DFT results

We ran r2SCAN meta-GGA on intermetallic SrTbAl4 [Imm2] (remark: 4f moments left out; the magnetic order is undecided) and found that its magnetic moment is 0.65 μB/formula unit.